When orthorhombic HfZr2Ir2CuAl3 (Amm2) is calculated with r²SCAN, the single-crystal elastic constant C11 is 196 GPa, the single-crystal elastic constant C12 is 142 GPa, the single-crystal elastic constant C13 is 139 GPa, the single-crystal elastic constant C22 is 260 GPa, the single-crystal elastic constant C23 is 98.4 GPa and the single-crystal elastic constant C33 is 264 GPa. When Y3Zn3Ga (Imm2) is calculated with r²SCAN, the plasma frequency is 3.86 eV, the rms electron group velocity at EF is 4.04 ×10⁵ m/s, the λ × ρ0 is 14.6 ×10⁻¹⁶ Ω m², the ħω_p,min is 2.46 eV, the plasma frequency along the direction where it is highest is 5.02 eV and the ρλ product along the best axis is 9.33 ×10⁻¹⁶ Ω m². When monoclinic C20H10Br2O5 (Cc) is calculated with r2SCAN+rVV10, the heat of formation is -0.1 eV atom⁻¹. We ran r²SCAN on Mo3PdPtN (P213) and found that its Mo-site Vzz is -5.34 ×10²¹ V/m², its quadrupole asymmetry parameter for molybdenum is 0.83, its Mo quadrupolar coupling magnitude is 2.84 MHz, its highest ν_NQR(Mo) is 0.773 MHz, its N-site Vzz is 0.47 ×10²¹ V/m² and its quadrupole asymmetry parameter for nitrogen is 0.00. We ran r2SCAN+D3(BJ) on orthorhombic CsH2I (Pmmn) (remark: doubtful) and found that its frequency of the lowest Γ-point optical mode (negative values denote imaginary frequencies) is -186.9 cm⁻¹. We ran r2SCAN+rVV10 on Si21Te79 glass (remark: a learned potential made the glass; this method failed its lab check; its conductivities tend to be low) and found that its thermal conductivity at room temperature from Allen-Feldman theory is 0.115 W/mK and its 300 K thermal diffusivity is 0.106 mm²/s. We ran PET-OMat-S (machine-learned potential) on cubic WMo (Fd-3m) and found that its polycrystalline P-wave velocity is 5.518 km s⁻¹, its shear sound speed (polycrystalline) is 2.974 km s⁻¹ and its θD from the mean sound velocity is 392.4 K. When tetragonal Si2CGe (P-4m2) (-1% uniaxial strain along [100]) is calculated with GGA-PBEsol, the frequency of the lowest Γ-point optical mode (negative values denote imaginary frequencies) is 72.26 cm⁻¹. When triclinic C24H34CoN2O10 (P-1) is calculated with r2SCAN+rVV10, the N 2p orbital occupancy per atom is 3.2, the mean energy of the filled nitrogen 2p states measured from the valence band edge is -4.96 eV, the H 1s orbital occupancy per atom is 0.6, the mean energy of the filled hydrogen 1s states measured from the valence band edge is -6.22 eV, the Co 3d orbital occupancy per atom is 7.2 and the mean energy of the filled cobalt 3d states measured from the valence band edge is -1.68 eV. We ran r2SCAN+U on orthorhombic Zn3MnO4 (Pmn21) and found that its ΘCW is 2.9 K. We ran r2SCAN with HSE06 band edges on N on O's site in YScO3 (P63cm) (site 4b at 1/3 2/3 0.25, in the growth that favours it most) and found that its E_form at the VBM (q = +3) is -1.13 eV, its E_form at the VBM (q = +2) is -0.51 eV, its E_form at the VBM (q = 0) is 1.80 eV and its E_form at the VBM (q = -1) is 3.85 eV. When SnV4S8 (F-43m) is calculated with r²SCAN, the magnitude of the V spin magnetic moment with spin-orbit coupling is 1.44 μB.